Simulation summary

Neutral Va_Zn in CoMnPtZn (F-43m, #216) (32-atom cell) was studied in r²SCAN+rVV10, where its DOS within ~0.4 eV of EF equals 0.656 states/eV per atom, its spin polarization around the Fermi energy equals -39.89 %, its total magnetic moment per cell equals 41.91 μ_B and its largest on-site spin moment equals 3.865 μ_B.
Within r²SCAN+rVV10, a neutral H interstitial in PdTe (R-3m) (28-atom cell) is found to have a DOS within ~0.4 eV of EF of 0.482 states/eV per atom.
Cu_Ir in CoIrSi₄ (P4/mmm, #123) (1 in 4) was studied in DFT (PBEsol), where its DOS within ~0.4 eV of EF equals 0.289 states/eV per atom.
Within r²SCAN+D3(BJ), a neutral Ge vacancy in SrAg4Ge2 (P2/m) (28-atom cell) is found to have a DOS within ~0.4 eV of EF of 0.330 states/eV per atom.
ordered Hf₀.₅Zr₂.₅Rh₂Cu (I4mm, #107) (+4.5% biaxial strain in the (110) plane) was studied in HISS, where its DOS within ~0.4 eV of EF equals 0.565 states/eV per atom, its strain energy Es equals 20.08 meV/atom and its average in-plane stress (σxx + σyy)/2 (tensile > 0) equals 5.534 GPa.
Within OFR2, Y_La in In₃IrLa₃Sn₂ (P-62m, #189) (11.1% Y) is found to have a DOS within ~0.4 eV of EF of 0.404 states/eV per atom.
Within r²SCAN-L, Ni3Ti-type Pt₃Ti (remark: doubtful: the average over energy may be far from the value at the Fermi level itself, and can even change the other way) is found to have a DOS within ~0.4 eV of EF of 0.567 states/eV per atom.
Pb_Al in ordered Fe₃Ga₀.₅Al₀.₅ (P4/mmm, #123) (1 in 4) was studied in BLYP, where its DOS within ~0.4 eV of EF equals 0.593 states/eV per atom, its spin polarization around the Fermi energy equals -46.06 %, its total magnetic moment per cell equals 55.5 μ_B and its largest on-site spin moment equals 2.345 μ_B.
Within optB86b-vdW, As₃In₇Sb₄ (C2/m, #12) is found to have a DOS within ~0.4 eV of EF of 0.534 states/eV per atom.
Within rev-vdW-DF2, O₃Re (P4/mmm, #123) is found to have a DOS within ~0.4 eV of EF of 0.218 states/eV per atom and a structural energy difference relative to the Pm-3m form of -3.29 meV/atom.
AgPtSr₆ (R-3, #148) was studied in v2-sregTM, where its DOS within ~0.4 eV of EF equals 0.805 states/eV per atom.
half-Heusler MgNiSb was studied in hybrid DFT (HSE06), where its DOS within ~0.4 eV of EF equals 0.367 states/eV per atom.
A neutral Fe vacancy in FeNi3S4 (P-43m) (32-atom cell) was studied in DFT (PBEsol), where its DOS within ~0.4 eV of EF equals 0.753 states/eV per atom, its spin polarization around the Fermi energy equals 7.78 %, its total magnetic moment per cell equals 0.782 μ_B and its largest on-site spin moment equals 0.366 μ_B.
Ag₇AuCa₂P₄ (Pm, #6) was studied in mBEEF, where its DOS within ~0.4 eV of EF equals 0.148 states/eV per atom.
Ru₃SiZn₂ (P2/m, #10) was studied in optB88-vdW, where its DOS within ~0.4 eV of EF equals 0.939 states/eV per atom.
Within DFT (LDA), C₂N₅Ti₇ (C2/m, #12) (at 8 GPa) is found to have a DOS within ~0.4 eV of EF of 0.344 states/eV per atom.
Within DFT (r2SCAN), La3Ag5Zn6 (C2/m) is found to have a DOS within ~0.4 eV of EF of 0.551 states/eV per atom.
Within mBEEF, ordered PtIn₁.₅Ga₀.₅ (Pn-3m, #224) (remark: doubtful) is found to have a DOS within ~0.4 eV of EF of 0.341 states/eV per atom.
Within DFT (PBEsol), Fe_Cr in Al₃Cr (I4/mmm, #139) (1 in 8) is found to have a DOS within ~0.4 eV of EF of 0.382 states/eV per atom, a spin polarization around the Fermi energy of 15.80 %, a total magnetic moment per cell of 0.185 μ_B and a largest on-site spin moment of 1.984 μ_B.
Within DFT (LDA), GePtSi (I-4, #82) is found to have a DOS within ~0.4 eV of EF of 0.345 states/eV per atom.
Mo substituting for Sc (5-fold site) in Sc5Te3 (P63/mcm) (1 in 20) was studied in DFT (r2SCAN), where its DOS within ~0.4 eV of EF equals 0.810 states/eV per atom.
Br substituting for Te (site 3 of 3) in a sheet of HfZr2Se3Te3 (1 in 9) was studied in vdW-DF3-opt2 (remark: doubtful), where its DOS within ~0.4 eV of EF equals 0.273 states/eV per atom.
Cu₂PbTe₃ (Cm, #8) was studied in hybrid DFT (HSE06), where its DOS within ~0.4 eV of EF equals 0.338 states/eV per atom.
Neutral Hᵢ in Ba₃Cu₂O₉Ru (P-3m1, #164) (30-atom cell) was studied in r²SCAN+D3(BJ)-ATM (remark: doubtful), where its DOS within ~0.4 eV of EF equals 0.343 states/eV per atom, its spin polarization around the Fermi energy equals 59.43 %, its total magnetic moment per cell equals 4.639 μ_B and its largest on-site spin moment equals 1.188 μ_B.
Within DFT (r2SCAN), Cl_N in AgBa₂CoN (P4/mmm, #123) (1 in 6) is found to have a DOS within ~0.4 eV of EF of 0.490 states/eV per atom.
Within HSE06+D3(BJ), neutral Oᵢ in Pt₂S₃Se₃Ta (P3m1, #156) (36-atom cell) is found to have a DOS within ~0.4 eV of EF of 0.098 states/eV per atom.
Al₈IrNiPt₄ (P2/m, #10) was studied in SCAN, where its DOS within ~0.4 eV of EF equals 0.241 states/eV per atom.
Mo_Zr (site 3 of 7) in C₄N₄TaZr₇ (Pm, #6) (1 in 21) was studied in r²SCAN+SOC, where its DOS within ~0.4 eV of EF equals 0.293 states/eV per atom.
Within hybrid DFT (HSE06), C₄Si₂TiW (P3m1, #156) (P3m1 order with 20% unlike pairs) (remark: doubtful: the average over energy may be far from the value at the Fermi level itself, and can even change the other way) is found to have a DOS within ~0.4 eV of EF of 0.211 states/eV per atom.
hexagonal B₂Nb was studied in hybrid DFT (HSE06), where its DOS within ~0.4 eV of EF equals 0.288 states/eV per atom, its Voigt–Reuss–Hill shear modulus equals 222.3 GPa, its modulus of elasticity (Hill average) equals 538.3 GPa, its elastic stiffness coefficient c11 equals 638.6 GPa, its elastic stiffness coefficient c12 equals 125.3 GPa and its elastic stiffness coefficient c13 equals 197.5 GPa. Experimentally, it has a Young's modulus of 630 GPa.
Within vdW-DF2, a 2D sheet of S₄Se₂Sn₂Ta is found to have a DOS within ~0.4 eV of EF of 0.285 states/eV per atom.
Within optB86b-vdW, neutral Va_Ta (site 2 of 3) in C₅Ta₃TiV (R3m, #160) (40-atom cell) (remark: doubtful: the cells may differ in a second way, such as a distortion that only some of them made, so their differences needn't come from the stated change) is found to have a DOS within ~0.4 eV of EF of 0.339 states/eV per atom.